When Ba2 Fe2 O7 (Fd3̄m) is calculated with PBEsol, the cell volume V (Z = 8) is 1127 Å³.
We ran r2SCAN on O5 Rb1 Sb1 Si1 (Pna2₁) and found that its unit cell volume is 926.7 Å³ and its number of formula units Z is 8.
When alpha-Bi2O3 (P21/c) is calculated with vdW-DF3-opt2, the cell volume V is 330.4 Å³ and the number of atoms in the cell is 20.
When NaCl-type TlBr is calculated with PBE, the unit-cell volume (Z = 4) is 311.0 Å³.
When Ru2 Si1 V1 (P4/mmm) is calculated with PET-MAD-S 1.6 (machine-learned potential), the unit cell volume is 51.34 Å³ and the number of atoms in the cell is 4.
We ran MACE-MPA-0 (machine-learned potential) on Si3TeO8 (C2) and found that its conventional cell volume is 371.2 Å³ and its number of atoms in the cell is 24.
When Ir1 O5 W1 (I4mm) is calculated with PBEsol (remark: doubtful), the unit-cell volume is 244.7 Å³ and the number of formula units Z is 2.
We ran r2SCAN on Cr3 K1 S5 (C2/m) and found that its unit-cell volume (36 atoms) is 704.2 Å³.
When CuPt-ordered InAlP2 (R3m) is calculated with PBEsol, the cell volume (hexagonal axes) is 273.7 Å³, the number of formula units Z is 3 and the volume per atom is 22.81 Å³.
We ran PBEsol on Cd1 Pb1 S1 Se1 (R3m) and found that its cell volume (hexagonal axes, 12 atoms) is 284.9 Å³ and its volume per atom is 23.74 Å³.
We ran PET-OMat-S (machine-learned potential) on Al1 Ta1 (P4/mmm) and found that its unit cell volume is 33.61 Å³, its number of formula units Z is 1 and its volume per atom is 16.80 Å³.
When Mg2BeS3 (Cc) is calculated with r2SCAN, the volume of the conventional unit cell is 470.3 Å³ and the number of formula units Z is 4.
When Li3 Mo1 O4 (P1̄) is calculated with r2SCAN, the cell volume (16 atoms) is 143.5 Å³ and the volume per atom is 8.970 Å³.
We ran MACE-MPA-0 (machine-learned potential) on Ba6 C1 N2 Te1 (P6̄m2) and found that its volume of the unit cell is 319.7 Å³, its number of formula units Z is 1 and its volume per atom is 31.97 Å³.
When NiCdSb4 (P21/c) is calculated with PET-OMat-S (machine-learned potential), the unit cell volume is 297.7 Å³ and the number of atoms in the cell is 12.
When Tl2SrPb2Se4 (C2/m) is calculated with r2SCAN+rVV10, the unit cell volume (18 atoms) is 564.9 Å³.
When Al3 Ga1 Sb4 (R3m) is calculated with OFR2, the unit-cell volume (hexagonal axes) is 693.0 Å³ and the number of atoms in the cell is 24.
When cinnabar (HgS) (P3₂21) is calculated with HSE06+D3, the unit cell volume is 152.6 Å³ and the number of formula units Z is 3.
We ran AM05 on Mo3 Si2 W3 (R32) and found that its unit cell volume (hexagonal axes) is 347.5 Å³ and its number of atoms in the cell is 24.
When UO (Fm-3m) is calculated with BLYP, the unit-cell volume is 122.1 Å³, the number of formula units Z is 4 and the volume per atom is 15.26 Å³.
When In1 Sc3 Zn2 (P4/mmm) is calculated with BEEF-vdW, the cell volume is 121.4 Å³, the number of atoms in the cell is 6 and the volume per atom is 20.23 Å³.
When Mo2 S4 Se2 W1 (Cm) is calculated with PBE+D3(BJ), the unit-cell volume (Z = 2) is 325.9 Å³.
When O8 Sn3 Sr2 (C2/m) is calculated with PBEsol, the cell volume V is 386.7 Å³, the number of formula units Z is 2 and the volume per atom is 14.87 Å³.
We ran r2SCAN on Ta3Ti4 (I4/mmm) (remark: doubtful: it relaxed to a cell whose proportions differ from the given one's by over 8%) and found that its unit-cell volume is 244.4 Å³, its number of formula units Z is 2 and its volume per atom is 17.46 Å³.
We ran rev-vdW-DF2 on F2 S2 W1 (Cmcm) (remark: doubtful: two programs disagree under rev-vdW-DF2) and found that its volume of the conventional unit cell (Z = 4) is 408.7 Å³.
We ran r2SCAN+rVV10 on cristobalite-like GeSe2 (I-42d) and found that its unit cell volume (12 atoms) is 323.6 Å³.
When P2 Pd2 Rb1 (I4/mmm) is calculated with PBE, the volume of the conventional unit cell is 234.4 Å³ and the number of atoms in the cell is 10.
When Cd3 S1 Se2 (Cmc2₁) is calculated with LDA, the cell volume V is 630.6 Å³ and the number of atoms in the cell is 24.
When Sn2GePb5 (Pm) is calculated with r2SCAN, the unit cell volume is 302.3 Å³ and the number of atoms in the cell is 8.
When Cl3 Ir2 Te2 Tl1 (Cmcm) is calculated with r2SCAN+rVV10, the unit-cell volume (Z = 4) is 789.4 Å³.
When Mg1 Se4 Zn3 (Cm) is calculated with PBEsol, the volume of the conventional unit cell is 373.3 Å³, the number of atoms in the cell is 16 and the volume per atom is 23.33 Å³.
We ran PBEsol on Bi1 In1 N3 Sc1 (I4mm) and found that its unit-cell volume (Z = 2) is 164.3 Å³ and its volume per atom is 13.70 Å³.